Calculated properties

formula	space group	functional	volume of the conventional unit cell (40 atoms) [Å³]
Cs2InBiI6	Fm-3m, #225	DFT (PBEsol)	1896